First-principles data

crystal & symmetry & method & result \\
\hline
Bi2Ho6Ni & P-62m & r2SCAN & unit cell volume 243.8 Å³; number of atoms in the cell 9; volume per atom 27.09 Å³ \\
Mg2Zn4Se4STe & P1 & r2SCAN & volume of the unit cell (Z = 1) 291.3 Å³ \\
Ni3Rb2Te4 & Fmmm & r2SCAN & volume of the conventional unit cell 1071 Å³; number of atoms in the cell 36 \\
Ca5Cu & P4/mmm & HSE06 & unit cell volume (6 atoms) 220.2 Å³ \\
CoCu5Pd3 & Imm2 & PBEsol & unit-cell volume 224.2 Å³; number of atoms in the cell 18 \\
Ga2S3 & Imm2 & HSE06 & unit cell volume (Z = 2) 223.0 Å³ \\
Al2S4Sr & I422 & HSE12 & unit-cell volume 329.4 Å³; number of formula units Z 2; volume per atom 23.53 Å³ \\
Al2Fe3Ge4 & Cmcm & r2SCAN & cell volume 501.1 Å³; number of formula units Z 4 \\
ScMo(PO4)3 & R-3 & r2SCAN & cell volume (hexagonal axes) 1439 Å³; number of formula units Z 6 \\
BaCaZn4As4 & Cmmm & PBEsol & volume of the conventional unit cell (20 atoms) 423.9 Å³ \\
wolframite-type NbO4Sc & - & HSE06 & unit cell volume 139.0 Å³; number of atoms in the cell 12 \\
Ru3Sn7 & Im-3m & MS2 & unit cell volume 833.2 Å³; number of formula units Z 4; volume per atom 20.83 Å³ \\
topaz-OH (Al2H2O6Si) & Pnma & revPBE & cell volume V (44 atoms) 377.1 Å³ \\
AuBr3ClK2 & Amm2 & PBEsol & conventional cell volume 448.1 Å³; number of atoms in the cell 14 \\
AgAl8AuNi2Sr4 & Cm & r2SCAN & unit cell volume (32 atoms) 709.9 Å³ \\
mullite-type BiMn2O5 & - & revPBE & volume of the unit cell 387.2 Å³; number of atoms in the cell 32 \\
AuMg2Zn3 & R-3m & r2SCAN & unit cell volume (hexagonal axes) 297.6 Å³; number of formula units Z 3 \\
AlCaGe & P-6m2 & r2SCAN & volume of the unit cell 68.50 Å³; number of formula units Z 1; volume per atom 22.83 Å³ \\
Ba2CaMgN8 & C2 & PBEsol & volume of the unit cell (24 atoms) 372.1 Å³ \\
BCGa2Nb4 & P312 & PBEsol & unit-cell volume (24 atoms) 347.0 Å³; volume per atom 14.46 Å³ \\
Ga2S2Se & Imm2 & PET-MAD-S 1.6 (machine-learned potential) & volume of the conventional unit cell (Z = 2) 228.8 Å³ \\
Li4NbV2Mo5N12 & P321 & r2SCAN & unit cell volume (24 atoms) 221.8 Å³ \\
NaCaGd2AlTiO8 & P-421m & r2SCAN & volume of the conventional unit cell (56 atoms) 675.4 Å³; volume per atom 12.06 Å³ \\
CaCo2Si2 & I4/mmm & r2SCAN+rVV10 & volume of the unit cell (10 atoms) 146.4 Å³ \\